* Y2AgGa8 [P4/mmm]: r²SCAN dNN(Ag–Ga) 2.63 angstrom, distance between nearest gallium atoms 2.92 angstrom, dNN(Y–Ga) 2.98 angstrom
* Ba2Cu3Al5 [Ibam, orthorhombic]: r²SCAN dNN(Cu–Al) 2.52 angstrom, dNN(Ba–Cu) 3.40 angstrom
* NaOCN [R3m]: r²SCAN dNN(C–N) 1.18 angstrom, dNN(C–O) 1.22 angstrom, dNN(Na–N) 2.43 angstrom
* Nb2Pd3 [I4/mmm]: r²SCAN dNN(Nb–Pd) 2.79 angstrom, distance between nearest palladium atoms 2.82 angstrom
* K3PoS2 [P-62m]: r²SCAN+rVV10 distance between nearest sulfur atoms 2.15 angstrom, distance between nearest polonium atoms 3.08 angstrom, dNN(K–S) 3.09 angstrom
* VMo5Rh6 [Immm, orthorhombic]: r²SCAN dNN(Mo–Rh) 2.70 angstrom, dNN(V–Rh) 2.71 angstrom, distance between nearest molybdenum atoms 2.72 angstrom
* SrLaPd2Ge4 [Amm2, orthorhombic]: r²SCAN dNN(Pd–Ge) 2.46 angstrom, dNN(La–Ge) 3.30 angstrom, dNN(Sr–Ge) 3.33 angstrom
* MnNi4Sb [C2/m, monoclinic]: r²SCAN distance between nearest nickel atoms 2.51 angstrom, dNN(Mn–Ni) 2.54 angstrom, dNN(Ni–Sb) 2.58 angstrom
* Mg2TiPt3 [P4/mmm, tetragonal]: r²SCAN dNN(Mg–Pt) 2.72 angstrom, dNN(Ti–Pt) 2.73 angstrom
* Tl2TcI2Cl4 [C2/m, monoclinic]: r²SCAN+rVV10 dNN(Tc–Cl) 2.36 angstrom, dNN(Tc–I) 2.73 angstrom, dNN(Tl–Cl) 3.32 angstrom
* Ba2Rh3Ge [R-3m, rhombohedral]: r²SCAN dNN(Rh–Ge) 2.67 angstrom, dNN(Ba–Rh) 3.02 angstrom
* CoNb2S6 [P-1, triclinic]: r²SCAN+rVV10 dNN(Co–S) 2.19 angstrom, dNN(Nb–S) 2.47 angstrom
* K2MgNp2Se6 [C2/m]: r²SCAN+rVV10 dNN(Mg–Se) 2.79 angstrom, dNN(Np–Se) 2.83 angstrom, dNN(K–Se) 3.28 angstrom
* LiTlSnTe2 [C2/m]: r²SCAN+rVV10 dNN(Li–Te) 2.73 angstrom, dNN(Sn–Te) 2.93 angstrom, dNN(Tl–Te) 3.31 angstrom
* NaMgIrO4 [Imma]: r²SCAN dNN(Ir–O) 1.91 angstrom, dNN(Mg–O) 2.09 angstrom, dNN(Na–O) 2.18 angstrom
* CsCdRuCl6 [C2, monoclinic]: r²SCAN+rVV10 dNN(Ru–Cl) 2.36 angstrom, dNN(Cd–Cl) 2.61 angstrom, dNN(Cs–Cl) 3.37 angstrom
* FeAu4 [I4/m, tetragonal]: r²SCAN distance between nearest gold atoms 2.82 angstrom, dNN(Fe–Au) 2.83 angstrom
* RbSrZnCl5 [C2/c, monoclinic]: r²SCAN+rVV10 dNN(Zn–Cl) 2.27 angstrom, dNN(Sr–Cl) 2.75 angstrom, dNN(Rb–Cl) 3.11 angstrom
* ordered Hf0.2Ti0.8Ru [P4/mmm, tetragonal]: r²SCAN dNN(Ti–Ru) 2.66 angstrom, dNN(Hf–Ru) 2.76 angstrom
* Se2F [P1]: r²SCAN+rVV10 dNN(Se–F) 1.89 angstrom, distance between nearest selenium atoms 2.29 angstrom
* EuAmO4 [R-3m, rhombohedral]: r²SCAN dNN(Am–O) 2.15 angstrom, dNN(Eu–O) 2.39 angstrom
* NaTi4O8 [P-1, triclinic]: r²SCAN+U dNN(Ti–O) 1.79 angstrom, dNN(Na–O) 2.45 angstrom
* ZnIn2Te3S [P1, triclinic]: r²SCAN+rVV10 dNN(Zn–S) 2.35 angstrom, dNN(In–S) 2.51 angstrom, dNN(Zn–Te) 2.65 angstrom
* C18H15Cl3O2 [P-1, triclinic]: r²SCAN+rVV10 dNN(H–O) 1.03 angstrom, dNN(C–H) 1.08 angstrom, dNN(C–O) 1.30 angstrom, distance between nearest carbon atoms 1.37 angstrom, dNN(C–Cl) 1.77 angstrom, dNN(H–Cl) 1.84 angstrom